DFT results

At the r²SCAN level, trigonal Mg$_2$Zr$_3$TiC$_2$ (P3m1, trigonal) shows a volume of the unit cell of 145.8 Å³ and a number of formula units Z of 1.
According to r²SCAN, tetragonal RbBS$_6$ (P-4, tetragonal) has a unit cell volume (Z = 1) of 225.7 Å³.
According to r²SCAN, monoclinic NiPtO$_3$ (P2$_1$/c, monoclinic) has a unit cell volume (Z = 4) of 201.4 Å³.
According to vdW-DF2, Ir4As4Te3Se (R3) has a conventional cell volume (hexagonal axes) of 796.2 Å³, a number of atoms in the cell of 36 and a volume per atom of 22.12 Å³.